LDA gives NiCu2Al4 (No. 139) a unit cell volume (14 atoms) of 187.8 Å³.

PBEsol predicts that Hg4Cu3 (No. 139) has a unit cell volume of 235.7 Å³ and a number of atoms in the cell of 14.

LDA predicts that Sr2TiSnO6 (P4mm) has a unit cell volume of 123.4 Å³ and a number of atoms in the cell of 10.

r2SCAN+rVV10 predicts that Cs2SrMgI6 (No. 225) has a unit cell volume (40 atoms) of 1786 Å³.

r2SCAN+rVV10 gives Ca2HgI4 (No. 166) a unit cell volume (hexagonal axes) of 847.7 Å³ and a number of atoms in the cell of 21.

BLYP gives SrAs2O6 (No. 162) a unit cell volume of 120.7 Å³ and a number of atoms in the cell of 9.

HSE06 gives TaRhZn2 (No. 99) a unit cell volume of 60.09 Å³ and a number of formula units Z of 1.

PBEsol predicts that TaVFe (P4/nbm) has a unit cell volume (24 atoms) of 332.5 Å³.

r2SCAN gives Zr2Ni3Al5 (No. 36) a unit cell volume (Z = 4) of 603.2 Å³ and a volume per atom of 15.08 Å³.

SevenNet-l3i5 (machine-learned potential) gives Co2RhNi2Al5 (No. 99) a unit cell volume (Z = 1) of 123.1 Å³.

r2SCAN+rVV10 predicts that Cs2CdS2 (Ibam) has a unit cell volume (20 atoms) of 684.8 Å³ and a volume per atom of 34.24 Å³.

BEEF-vdW predicts that beta-GaN has a unit cell volume (Z = 4) of 95.20 Å³ and a volume per atom of 11.90 Å³.